Simulation summary

As5Te4 [P-3m1] by vdW-DF-cx -> total moment μ$_{tot}$ 0.00 μB per formula unit
Pd2K3RbAs2 [Pm] by r2SCAN+rVV10 -> total moment μ$_{tot}$ 1.03 μB per formula unit
Ba2TiO4 [I4/mmm] by r2SCAN+rVV10 -> total moment μ$_{tot}$ 0.00 μB per formula unit
La$_8$Ru$_2$C [C2/m] by DFT (r2SCAN) -> total moment μ$_{tot}$ 0.27 μB per formula unit
Ca$_6$SiN$_2$Se [P4/mmm] by hybrid DFT (HSE06) -> total moment μ$_{tot}$ 0.00 μB per formula unit
CaCoN$_3$ [Pmma] by DFT (r2SCAN) -> total moment μ$_{tot}$ 0.00 μB per formula unit
Ba$_5$Nb$_2$O$_9$(O$_2$) [Cmcm] by DFT (r2SCAN) -> total moment μ$_{tot}$ 0.00 μB per formula unit
Cr$_3$AlN$_2$ [P6$_3$/mmc] by DFT (r2SCAN) (remark: another spin order may be lower) -> total moment μ$_{tot}$ 7.26 μB per formula unit
Fe$_{14}$CoSi [Cmmm] by DFT (r2SCAN) -> total moment μ$_{tot}$ 38.16 μB per formula unit
BeAl$_2$SiP$_4$ [I$\bar{4}$] by DFT (r2SCAN) -> total moment μ$_{tot}$ 0.00 μB per formula unit
Ti$_2$VSb [Ama2] by DFT (r2SCAN) -> total moment μ$_{tot}$ 0.00 μB per formula unit
CuCd$_2$NpO$_6$ [C2/m] by DFT (r2SCAN) -> total moment μ$_{tot}$ 0.00 μB per formula unit
InSnCl$_3$ [R$\bar{3}$] by optB86b-vdW -> total moment μ$_{tot}$ 0.00 μB per formula unit
ScHfMn3Co [Cm] by DFT (r2SCAN) -> total moment μ$_{tot}$ 2.5 μB per formula unit
CaMg2As2 [P-3m1] by DFT (r2SCAN) -> total moment μ$_{tot}$ 0.00 μB per formula unit
Ag$_4$TiTe$_4$ [P$\bar{4}$3m] by r2SCAN+rVV10 -> total moment μ$_{tot}$ 0.00 μB per formula unit
Cr$_5$B$_3$ [I4/mcm] by AM05 -> total moment μ$_{tot}$ 0.00 μB per formula unit
V$_2$PtC [P6$_3$/mmc] by DFT (r2SCAN) -> total moment μ$_{tot}$ 0.00 μB per formula unit
PrIrCuGe$_2$ [P4/nmm] by DFT-PBE (remark: 4f moments left out) -> total moment μ$_{tot}$ 0.00 μB per formula unit
Ba$_3$CaSi$_2$O$_8$ [P$\bar{3}$m1] by DFT (r2SCAN) -> total moment μ$_{tot}$ 0.00 μB per formula unit
CoZn [Pm$\bar{3}$m] by HISS (remark: doubtful) -> total moment μ$_{tot}$ 1.83 μB per formula unit
VRh [Cmmm] by DFT (r2SCAN) (remark: the magnetic order is undecided) -> total moment μ$_{tot}$ 0.00 μB per formula unit
KCrH$_3$ [Pm$\bar{3}$m] by r2SCAN+rVV10 -> total moment μ$_{tot}$ 4.0 μB per formula unit
Zr6Ni7Sn6 [P-4m2] by DFT (r2SCAN) -> total moment μ$_{tot}$ 0.00 μB per formula unit
CsInBiSb$_3$ [Pnma] by r2SCAN+rVV10 -> total moment μ$_{tot}$ 0.00 μB per formula unit
LiTiPdGa [F-43m] by r2SCAN+rVV10 -> total moment μ$_{tot}$ 0.00 μB per formula unit
Ni5ZnB4 [C2/m] by DFT-PBE -> total moment μ$_{tot}$ 0.00 μB per formula unit
B2 MnPd by DFT (LDA) (remark: not the ground state) -> total moment μ$_{tot}$ 4.25 μB per formula unit
NiCoLa2C [P4/mmm] by DFT (r2SCAN) -> total moment μ$_{tot}$ 0.00 μB per formula unit
trinickel diborate kotoite by hybrid DFT (HSE06) -> total moment μ$_{tot}$ 0.00 μB per formula unit
Li$_7$Mo$_4$N$_8$ [R$\bar{3}$m] by DFT (r2SCAN) -> total moment μ$_{tot}$ 0.00 μB per formula unit
Cs$_8$Pb$_7$ZnO$_{12}$ [R3] by r2SCAN+rVV10 -> total moment μ$_{tot}$ 0.00 μB per formula unit